Calculations on ThCu2NaCl8 [P-1] with r2SCAN+rVV10 yield a heat of formation of -1.7 eV per atom.
Calculations on Mo2AlNaO8 [C2/c] with r2SCAN yield a heat of formation of -2.4 eV per atom.
With r2SCAN, we obtain for PuKGeO5 [C2/c] a heat of formation of -2.4 eV per atom.
Calculations on Sn2Mn2U [I4/mmm] with LDA (remark: not the ground state; doubtful: it includes the strain energy of another functional's geometry) yield a heat of formation of 0.4 eV per atom.
With r2SCAN, we obtain for Ba4Pt3O9 [P1] a heat of formation of -1.9 eV per atom.
With LDA, we obtain for AlGa5N4Sb2 [P3m1] (remark: doubtful: it includes the strain energy of another functional's geometry) a heat of formation of -0.5 eV per atom.
Calculations on Zn5Lu4Ge6 [Cmc21] with r2SCAN yield a heat of formation of -0.6 eV per atom.
Calculations on Nb5Ta4Ti2 [P-1] with r2SCAN yield a heat of formation of 0.0 eV per atom.